First-principles data

* Ni$_{5}$Cu$_{2}$Au$_{2}$ (No. 71), -2% biaxial strain parallel to (001): PBEsol+DMFT largest persistent d-electron local moment in the paramagnet 0.324 Bohr magnetons, largest instantaneous d-shell moment m$_{inst}$ 1.017 Bohr magnetons, ratio of the quasiparticle effective mass to the band mass 2.300
* CrB-type NiB(010) covered by fcc Ni(111): r²SCAN+rVV10 ideal work of separation 3.59 J/m², shortest distance across the interface 1.93 Å, contact potential difference -0.18 eV